SrLaPdAg [Amm2] by DFT-r2SCAN => electric field gradient Vzz at Sr 1.92 ×10²¹ V/m², asymmetry parameter η of the Sr EFG tensor 0.61, Sr quadrupolar coupling constant CQ (absolute value) 14.1 MHz, highest-frequency Sr NQR line 2.28 MHz, electric field gradient Vzz at La 5.10 ×10²¹ V/m², asymmetry parameter η of the La EFG tensor 0.46
Sc₄InC₂Bi [No. 187] by DFT-r2SCAN => electric field gradient Vzz at Bi -79.8 ×10²¹ V/m², asymmetry parameter η of the Bi EFG tensor 0.00, Bi quadrupolar coupling constant CQ (absolute value) 814 MHz, highest-frequency Bi NQR line 136 MHz
Cs2AuZnO [P21/m] by r²SCAN+rVV10 => electric field gradient Vzz at Zn -13.8 ×10²¹ V/m², asymmetry parameter η of the Zn EFG tensor 0.74, Zn quadrupolar coupling constant CQ (absolute value) 40.8 MHz, highest-frequency Zn NQR line 11.2 MHz, electric field gradient Vzz at O 4.26 ×10²¹ V/m², asymmetry parameter η of the O EFG tensor 0.50
RbLa2Br7 [Cmmm] by r²SCAN+rVV10 => electric field gradient Vzz at Rb -1.32 ×10²¹ V/m², asymmetry parameter η of the Rb EFG tensor 0.97, Rb quadrupolar coupling constant CQ (absolute value) 4.25 MHz, highest-frequency Rb NQR line 2.44 MHz, electric field gradient Vzz at La 4.21 ×10²¹ V/m², asymmetry parameter η of the La EFG tensor 0.75
La₂Zn₃Sn₃ [No. 47] by DFT-r2SCAN => electric field gradient Vzz at La 1.80 ×10²¹ V/m², asymmetry parameter η of the La EFG tensor 0.45, La quadrupolar coupling constant CQ (absolute value) 8.97 MHz, highest-frequency La NQR line 1.88 MHz
C₁₂H₁₇NO₆ [No. 4] by r²SCAN+rVV10 => electric field gradient Vzz at N 2.05 ×10²¹ V/m², asymmetry parameter η of the N EFG tensor 0.19, N quadrupolar coupling constant CQ (absolute value) 1.02 MHz, highest-frequency N NQR line 0.810 MHz
Ag₂NiCr₃Se₈ [No. 166] by DFT-r2SCAN => electric field gradient Vzz at Cr 1.33 ×10²¹ V/m², asymmetry parameter η of the Cr EFG tensor 0.80, Cr quadrupolar coupling constant CQ (absolute value) 4.84 MHz, highest-frequency Cr NQR line 2.66 MHz
CsAsSe₃ [No. 4] by r²SCAN+rVV10 => electric field gradient Vzz at Cs -1.91 ×10²¹ V/m², asymmetry parameter η of the Cs EFG tensor 0.30, Cs quadrupolar coupling constant CQ (absolute value) 0.158 MHz, highest-frequency Cs NQR line 0.034 MHz, electric field gradient Vzz at As -20.4 ×10²¹ V/m², asymmetry parameter η of the As EFG tensor 0.30
Ti₄VZn [No. 12] by DFT-r2SCAN => electric field gradient Vzz at V 4.18 ×10²¹ V/m², asymmetry parameter η of the V EFG tensor 0.72, V quadrupolar coupling constant CQ (absolute value) 5.25 MHz, highest-frequency V NQR line 1.06 MHz, electric field gradient Vzz at Zn 3.01 ×10²¹ V/m², asymmetry parameter η of the Zn EFG tensor 0.82
Cd₂GeAs₄ [No. 62] by DFT-r2SCAN => electric field gradient Vzz at Cd 9.92 ×10²¹ V/m², asymmetry parameter η of the Cd EFG tensor 0.20, electric field gradient Vzz at Ge -1.40 ×10²¹ V/m², asymmetry parameter η of the Ge EFG tensor 0.70, Ge quadrupolar coupling constant CQ (absolute value) 6.62 MHz, highest-frequency Ge NQR line 1.06 MHz
Cs₂AsBr₅ [No. 107] by r²SCAN+rVV10 => electric field gradient Vzz at Cs 2.49 ×10²¹ V/m², asymmetry parameter η of the Cs EFG tensor 0.75, Cs quadrupolar coupling constant CQ (absolute value) 0.206 MHz, highest-frequency Cs NQR line 0.042 MHz, electric field gradient Vzz at As -5.71 ×10²¹ V/m², asymmetry parameter η of the As EFG tensor 0.00
Eu₂H₂BrCl [No. 99] by DFT-r2SCAN => electric field gradient Vzz at H -0.027 ×10²¹ V/m², asymmetry parameter η of the H EFG tensor 0.96, H quadrupolar coupling constant CQ (absolute value) 0.0019 MHz, highest-frequency H NQR line 0.0019 MHz, electric field gradient Vzz at Br -0.58 ×10²¹ V/m², asymmetry parameter η of the Br EFG tensor 0.00
MgMn₂Pt₉ [No. 123] by DFT-r2SCAN => electric field gradient Vzz at Mg 0.04 ×10²¹ V/m², electric field gradient Vzz at Mn -0.08 ×10²¹ V/m², asymmetry parameter η of the Mn EFG tensor 0.00, Mn quadrupolar coupling constant CQ (absolute value) 0.625 MHz, highest-frequency Mn NQR line 0.188 MHz
La₂Ga₃Sn₃ [No. 47] by DFT-r2SCAN => electric field gradient Vzz at La 2.58 ×10²¹ V/m², asymmetry parameter η of the La EFG tensor 0.90, La quadrupolar coupling constant CQ (absolute value) 12.9 MHz, highest-frequency La NQR line 2.52 MHz
Ba₂SrMoO₆ [No. 87] by DFT-r2SCAN => electric field gradient Vzz at Ba -11.2 ×10²¹ V/m², asymmetry parameter η of the Ba EFG tensor 0.00, Ba quadrupolar coupling constant CQ (absolute value) 64.1 MHz, highest-frequency Ba NQR line 32.1 MHz, electric field gradient Vzz at Sr -0.37 ×10²¹ V/m², asymmetry parameter η of the Sr EFG tensor 0.00
Fe₃Ni₄Rh [No. 51] by DFT-r2SCAN => electric field gradient Vzz at Rh -2.92 ×10²¹ V/m², asymmetry parameter η of the Rh EFG tensor 0.46
NaIn2VF6 [R-3m] by r²SCAN+U => electric field gradient Vzz at F 4.93 ×10²¹ V/m², asymmetry parameter η of the F EFG tensor 0.38
CsPb₂PdBr₈ [No. 2] by r²SCAN+rVV10 => electric field gradient Vzz at Cs 5.25 ×10²¹ V/m², asymmetry parameter η of the Cs EFG tensor 0.88, Cs quadrupolar coupling constant CQ (absolute value) 0.436 MHz, highest-frequency Cs NQR line 0.086 MHz, electric field gradient Vzz at Pb 13.8 ×10²¹ V/m², asymmetry parameter η of the Pb EFG tensor 0.91
Sr₂Mg₄Zn₃Ga [No. 115] by DFT-r2SCAN => electric field gradient Vzz at Sr 0.96 ×10²¹ V/m², asymmetry parameter η of the Sr EFG tensor 0.65, Sr quadrupolar coupling constant CQ (absolute value) 7.12 MHz, highest-frequency Sr NQR line 1.14 MHz, electric field gradient Vzz at Ga -5.07 ×10²¹ V/m², asymmetry parameter η of the Ga EFG tensor 0.00
La₅Ga₂Ge [No. 140] by DFT-r2SCAN => electric field gradient Vzz at Ga 3.69 ×10²¹ V/m², asymmetry parameter η of the Ga EFG tensor 0.97, Ga quadrupolar coupling constant CQ (absolute value) 15.2 MHz, highest-frequency Ga NQR line 8.73 MHz, electric field gradient Vzz at Ge -3.28 ×10²¹ V/m², asymmetry parameter η of the Ge EFG tensor 0.00
Ca4MgTa3N8 [R-3m] by DFT-r2SCAN => electric field gradient Vzz at Mg 0.15 ×10²¹ V/m², asymmetry parameter η of the Mg EFG tensor 0.00, Mg quadrupolar coupling constant CQ (absolute value) 0.744 MHz, highest-frequency Mg NQR line 0.223 MHz, electric field gradient Vzz at Ta 14.9 ×10²¹ V/m², asymmetry parameter η of the Ta EFG tensor 0.07
CaAg₂F₈ [No. 15] by DFT-r2SCAN => electric field gradient Vzz at Ag -23.8 ×10²¹ V/m², asymmetry parameter η of the Ag EFG tensor 0.12, electric field gradient Vzz at Ca 0.49 ×10²¹ V/m², asymmetry parameter η of the Ca EFG tensor 0.85, Ca quadrupolar coupling constant CQ (absolute value) 0.482 MHz, highest-frequency Ca NQR line 0.095 MHz
Y2CuGe [Amm2] by DFT-r2SCAN => electric field gradient Vzz at Cu 2.88 ×10²¹ V/m², asymmetry parameter η of the Cu EFG tensor 0.53, Cu quadrupolar coupling constant CQ (absolute value) 15.3 MHz, highest-frequency Cu NQR line 8.00 MHz, electric field gradient Vzz at Ge -4.02 ×10²¹ V/m², asymmetry parameter η of the Ge EFG tensor 0.16
CdClF [R-3m] by r²SCAN+rVV10 => electric field gradient Vzz at Cd -0.062 ×10²¹ V/m², asymmetry parameter η of the Cd EFG tensor 0.00, electric field gradient Vzz at Cl -1.69 ×10²¹ V/m², asymmetry parameter η of the Cl EFG tensor 0.00, Cl quadrupolar coupling constant CQ (absolute value) 3.35 MHz, highest-frequency Cl NQR line 1.67 MHz